Calculations on CdZnO2 (space group P-4m2) with DFT (PBE) yield a unit cell volume of 57.61 Å³ and a number of formula units Z of 1.

Calculations on Ruddlesden-Popper Ba2SnO4 with PET-OMAD-S (machine-learned potential) yield a volume of the conventional unit cell of 227.9 Å³, a number of formula units Z of 2 and a volume per atom of 16.28 Å³.

With r2SCAN meta-GGA, we obtain for Ba3Ir7O18 (space group R-3m) a unit-cell volume (hexagonal axes) of 1291 Å³ and a number of atoms in the cell of 84.

With HSE06 hybrid DFT, we obtain for orthorhombic Ag7Cu (space group No. 69) a unit-cell volume of 546.2 Å³ and a number of formula units Z of 4.

Calculations on tetragonal HfPdCuGe2 (space group No. 119) with DFT-LDA yield a unit-cell volume (10 atoms) of 152.9 Å³ and a volume per atom of 15.29 Å³.

Calculations on YLuBi2O8 (space group C2) with HSE06 hybrid DFT yield a conventional cell volume of 309.2 Å³ and a number of formula units Z of 2.

With MS2, we obtain for tetragonal ordered Al0.5Ga0.5N (space group No. 123) a unit cell volume of 35.86 Å³ and a number of atoms in the cell of 4.

Calculations on tetragonal RbCs2OCl (space group No. 127) with PBEsol+D3(BJ) yield a conventional cell volume (Z = 2) of 315.5 Å³.

Calculations on Mg4ZrS5 (space group P63/mmc) with r2SCAN meta-GGA yield a unit cell volume (Z = 2) of 352.4 Å³ and a volume per atom of 17.62 Å³.

With mBEEF, we obtain for orthorhombic Ag4BrCl3 (space group No. 38) a cell volume V of 487.3 Å³ and a number of formula units Z of 2.

With MS0, we obtain for Be2Zn2STe3 (space group P-4m2) a volume of the unit cell of 183.6 Å³, a number of formula units Z of 1 and a volume per atom of 22.95 Å³.

With MACE-MPA-0 (machine-learned potential), we obtain for orthorhombic NbIrGe (space group No. 62) a volume of the conventional unit cell of 188.4 Å³ and a number of atoms in the cell of 12.

Calculations on monoclinic Mo3SSe4Te (space group No. 8) with DFT-LDA yield a unit-cell volume (Z = 2) of 363.2 Å³ and a volume per atom of 20.18 Å³.

Calculations on monoclinic PbWSe4 (space group No. 10) with DFT-LDA yield a volume of the unit cell of 142.1 Å³, a number of formula units Z of 1 and a volume per atom of 23.69 Å³.

Calculations on β-V2O5 with r2SCAN+D4 yield a unit cell volume of 158.1 Å³ and a number of formula units Z of 2.

Calculations on Rb7Mn2I11 (space group P1) with r2SCAN+U+rVV10 yield a unit cell volume (40 atoms) of 1776 Å³ and a volume per atom of 44.41 Å³.

With DFT (PBEsol), we obtain for rhombohedral Ga2TiF6 (space group No. 160) a volume of the conventional unit cell (hexagonal axes, 27 atoms) of 536.5 Å³ and a volume per atom of 19.87 Å³.

With TPSS, we obtain for tetragonal ScTaP (space group No. 129) a unit cell volume (6 atoms) of 103.8 Å³.

Calculations on tetragonal TiSnO4 (space group No. 119) with r2SCAN+D3(BJ)-ATM yield a cell volume of 150.6 Å³ and a number of formula units Z of 2.

With r2SCAN meta-GGA, we obtain for tetragonal MgSc2Ir (space group No. 123) a unit cell volume (4 atoms) of 81.63 Å³ and a volume per atom of 20.41 Å³.

Calculations on MgAu2Ga2 (space group P-3m1) with r2SCAN+rVV10 yield a unit cell volume (5 atoms) of 91.75 Å³.

With DFT (PBEsol), we obtain for orthorhombic InGaAlSb3 (space group No. 44) a volume of the unit cell of 369.2 Å³ and a number of formula units Z of 2.

Calculations on monoclinic HfO2 with DFT (PBEsol) yield a volume of the unit cell of 135.4 Å³, a number of formula units Z of 4 and a volume per atom of 11.28 Å³.

With r2SCAN meta-GGA, we obtain for tetragonal NaNbO3 (space group No. 140) a volume of the unit cell (20 atoms) of 237.6 Å³.

Calculations on Ba2MgPt2Sn3 (space group Cm) with r2SCAN meta-GGA yield a unit cell volume (16 atoms) of 434.1 Å³ and a volume per atom of 27.13 Å³.

With RPBE, we obtain for Ag5IO6 (space group R-3c) a cell volume V (hexagonal axes) of 1091 Å³, a number of formula units Z of 6 and a volume per atom of 15.15 Å³.

With r2SCAN meta-GGA, we obtain for cubic Lu2MgS4 (space group No. 227) a cell volume V of 1313 Å³ and a number of formula units Z of 8.

Calculations on 1T-NbS2 (space group No. 164) with rVV10 yield a cell volume (3 atoms) of 59.70 Å³.

With r2SCAN+rVV10, we obtain for ScBN2 (space group Pmma) a volume of the unit cell (Z = 2) of 80.12 Å³ and a volume per atom of 10.02 Å³.

Calculations on Co3Pd (space group Pm-3m) with MEAM (force field) yield a unit cell volume of 49.29 Å³ and a number of formula units Z of 1.

Calculations on triclinic Cs4NiO2Br3 (space group No. 2) with r2SCAN meta-GGA yield a volume of the unit cell (Z = 2) of 746.4 Å³.

With DFT (PBEsol), we obtain for hexagonal Li3Lu3Zn2Ag (space group No. 189) a cell volume of 177.0 Å³ and a number of formula units Z of 1.